r2SCAN+rVV10 gives the ZnS(110) [F-43m]/AlP(110) [F-43m] interface an E_v(ZnS) - E_v(AlP) of -0.51 eV.